Simulation summary

Compound, Symmetry, Method, Electron-phonon coupling λ in r2SCAN
InSb2Te4, R-3m, linear response in r2SCAN, 1.28
antifluorite Rh2P, -, linear response in r2SCAN, 0.18